Computed values

## SrAuSi [P-6m2]
anisotropic Eliashberg theory in PBEsol results
superconducting temperature by anisotropic Eliashberg theory: 0.9 K

## PdGaSb [F-43m]
anisotropic Eliashberg theory in PBEsol results
superconducting temperature by anisotropic Eliashberg theory: 1.1 K

## MoGaGe [Fdd2]
anisotropic Eliashberg theory in PBEsol results
superconducting temperature by anisotropic Eliashberg theory: 0.2 K

## PdBi2 [Fm-3m]
anisotropic Eliashberg theory in PBEsol results
superconducting temperature by anisotropic Eliashberg theory: 0.0 K
observed: PdBi2 (monoclinic, α): superconducting temperature 1.7 K

## SrAl2H2 [P-3m1]
anisotropic Eliashberg theory in PBEsol results
superconducting temperature by anisotropic Eliashberg theory: 0.0 K

## MgPt [P4/mmm]
anisotropic Eliashberg theory in PBEsol results
superconducting temperature by anisotropic Eliashberg theory: 0.0 K

## PdAgH2 [R-3m]
anisotropic Eliashberg theory in PBEsol results
superconducting temperature by anisotropic Eliashberg theory: 0.7 K

## LaYTe [I4/mmm]
anisotropic Eliashberg theory in PBEsol results
superconducting temperature by anisotropic Eliashberg theory: 0.4 K